At the DFT-r2SCAN level, CaPtZn2Ga (space group #44) shows a ΔEf of -0.56 eV per atom.
At the DFT-PBEsol level, Al2PSb (space group #160) (under 2 GPa) shows a frequency of the lowest Γ-point optical mode (negative values denote imaginary frequencies) of 37.36 cm^-1, an average lattice thermal conductivity at 300 K of 16.52 W/m-K, an in-plane (⊥ c) lattice thermal conductivity at 300 K of 20.15 W/m-K and a mean κ_lat of the monoisotopic crystal at T = 300 K of 16.64 W/m-K.
At the DFT-r2SCAN level, CuAg8Ga2 (space group C2/m) shows an average interband ε₂ between 800 and 2500 nm of 37.
According to DFT-r2SCAN, FrPbSn (space group #129) has a plasma frequency of 3.59 eV, a root-mean-square Fermi velocity of 9.59 ×10⁵ m/s, a ρ·λ of 38.9 ×10⁻¹⁶ Ω m², a minimum plasma frequency of 0.42 eV, a maximum Drude plasma frequency of 4.38 eV and a ρ × λ (best axis) of 26.1 ×10⁻¹⁶ Ω m².
At the DFT-r2SCAN level, BaRh2Ga5 (space group #71) shows a bulk modulus of 45 GPa.
At the r2SCAN with hybrid band edges level, the amorphous Nb0.7Pr0.3O1.6N0.4–GaN interface (remark: a learned potential made the glass; 4f levels left out) shows a hole tunneling barrier of 0.007 eV.
According to DFT-r2SCAN, barium perchlorate (space group #70) has a bulk modulus of 40 GPa.
According to r2SCAN+rVV10, Sr2Ca3Sb4 (space group #14) (evaluated at temperature T = 600 K) has a size of cubic forces relative to harmonic forces in per cent for classical thermal motion of 28, a percentage of the inverse lifetime of heat-carrying phonons due to four-phonon collisions of 22 and a tunnelling contribution as a percentage of thermal conductivity of 34.
According to B3LYP, K23In(CN2)12 (space group Cm) has a calculated electronic band gap Eg with SOC included of 4.29 eV and a theoretical density of 2.19 g/cm³.
At the DFT-r2SCAN level, Ba2ZnGa2 (space group Immm) shows a ⟨q_Bader⟩(Ba) of 1.12 e, a ⟨q_Bader⟩(Zn) of -0.41 e and a ⟨q_Bader⟩(Ga) of -0.91 e.
According to DFT-r2SCAN, Hf5Te4 (space group #87) (evaluated at temperature T = 600 K) has a wavenumber below which vibrational modes carry 50% of the heat current of 40 cm^-1 and a wavenumber below which vibrational modes carry 90% of the heat current of 106 cm^-1.
At the DFT (LDA) level, KCo2N2 (space group #140) shows a theoretical density of 3.89 g/cm³, a decomposition energy ΔEd (compound minus competing phases) of 19 meV per atom and an electronic DOS g(EF) of 0.72 per eV per atom.
At the DFT-HSE06 level, Pd5S5O3 (space group #8) shows a calculated Eg of 0.00 eV.
At the r2SCAN+U level, huntite-type yttrium iron borate (space group #155) shows a calculated Eg of 2.69 eV.
According to r2SCAN+rVV10, Cu(100) on top of Mo2B(001) has an interfacial work of separation of 4.70 J/m², a closest atomic contact across the interface of 2.20 angstrom and a work function of Cu minus that of Mo2B of -0.44 eV.
At the r2SCAN+U level, Co3(BO3)2 (space group P21212) shows a root-mean-square displacement of oxygen atoms along a at 298 K of 0.070 angstrom, a square root of the b-axis mean-square displacement of O at 298 K of 0.084 angstrom and a square root of the c-axis mean-square displacement (MSD) of O at 298 K of 0.075 angstrom.